Simulation summary

Crystal & Space group & Functional & Result \\
\hline
La2ScZrP4 & P2/m & r2SCAN & unit-cell volume (8 atoms) 182.0 Å³ \\
MnHfS2 & P63/mmc & r2SCAN & unit-cell volume 135.6 Å³; number of formula units Z 2 \\
Li5CaYbBi3 & I4mm & r²SCAN+rVV10 & unit-cell volume 456.6 Å³; number of atoms in the cell 20 \\
rhombohedral Ga$_{5}$P$_{3}$As$_{2}$ & R3m, no. 160 & PET-OMAD-S (machine-learned potential) & unit-cell volume (hexagonal axes) 633.4 Å³; number of formula units Z 3 \\
heterogenite (CoO$_{2}$H) & R$\bar{3}$m, no. 166 & r²SCAN+rVV10 & unit-cell volume (hexagonal axes) 90.12 Å³; number of atoms in the cell 12 \\
hexagonal RhZn$_{5}$ & P$\bar{6}$2m, no. 189 & r2SCAN & unit-cell volume (6 atoms) 81.84 Å³ \\
hexagonal Zr$_{3}$Fe$_{4}$Ge$_{2}$ & P$\bar{6}$2m, no. 189 & r2SCAN & unit-cell volume 145.0 Å³; number of atoms in the cell 9; volume per atom 16.11 Å³ \\
Ag2MoO4 & Fd-3m & vdW-DF-cx & unit-cell volume (Z = 8) 793.0 Å³ \\
GdCu6O8I & Fm-3m & r2SCAN & unit-cell volume 798.1 Å³; number of atoms in the cell 64; volume per atom 12.47 Å³ \\
Nb2P2SeS & C2 & PBEsol & unit-cell volume 196.9 Å³; number of formula units Z 2 \\
orthorhombic ordered Ga$_{0.25}$Al$_{0.75}$P$_{0.75}$Sb$_{0.25}$ & Amm2, no. 38 & HISS & unit-cell volume (16 atoms) 355.8 Å³ \\
trigonal CsAl$_{2}$Hf$_{4}$N$_{3}$ & P$\bar{3}$, no. 147 & r²SCAN+rVV10 & unit-cell volume (Z = 3) 724.5 Å³ \\
orthorhombic GdPd$_{2}$Al & Pnma, no. 62 & PBE+U & unit-cell volume 304.3 Å³; number of atoms in the cell 16; volume per atom 19.02 Å³ \\
orthorhombic AlSiO$_{2}$(PO$_{4}$) & I222, no. 23 & r2SCAN & unit-cell volume 680.4 Å³; number of atoms in the cell 36; volume per atom 18.90 Å³ \\
Ba2BiInSe5 & Cmc21 & SCAN & unit-cell volume (36 atoms) 1112 Å³ \\
AlGaMgO4 & R3m & PBE & unit-cell volume (hexagonal axes) 223.3 Å³; number of atoms in the cell 21 \\